Computed values

Compound & Space group & Functional & Result \\
\hline
Ag3MnSe4 & I-42m & r2SCAN+rVV10 & convex hull distance ΔE$_{hull}$ 158 meV/atom; cohesive energy of the solid 3.14 eV atom⁻¹; electronic DOS g(E$_F$) 0.54 per eV per atom; bare linear specific-heat coefficient γ$_b$ 10.16 mJ/(mol K²); ρ$_{calc}$ 5.84 g/cm³ \\
MgNi5 & Cmmm & DFT-r2SCAN & convex hull distance ΔE$_{hull}$ 72 meV/atom; cohesive energy of the solid 4.17 eV atom⁻¹; electronic DOS g(E$_F$) 0.94 per eV per atom; bare linear specific-heat coefficient γ$_b$ 13.26 mJ/(mol K²); ρ$_{calc}$ 7.76 g/cm³ \\
Ta$_2$VRh & P4/mmm & DFT-r2SCAN & convex hull distance ΔE$_{hull}$ 36 meV/atom; cohesive energy of the solid 6.84 eV atom⁻¹; electronic DOS g(E$_F$) 0.78 per eV per atom; bare linear specific-heat coefficient γ$_b$ 7.36 mJ/(mol K²); ρ$_{calc}$ 13.68 g/cm³; formation energy E$_f$ calculated with spin–orbit coupling (SOC) -0.337 eV atom⁻¹ \\
W$_2$Mo$_2$Co & Cm & PBEsol+DMFT & linear specific heat coefficient γ 28.765 mJ/(mol K²) \\